PBEsol run on CoNiAl2 (space group P4/mmm) finished: unit-cell volume (4 atoms) = 46.06 Å³
LDA run on MgCd2ZnO4 (space group R3m) finished: unit-cell volume (hexagonal axes) = 326.4 Å³, number of formula units Z = 3
r2SCAN+rVV10 run on β-tin(II) sulfide (space group Cmcm) finished: unit-cell volume = 190.9 Å³, number of atoms in the cell = 8
PBEsol run on ZrNbAlC (space group P-6m2) finished: unit-cell volume = 123.9 Å³, number of formula units Z = 2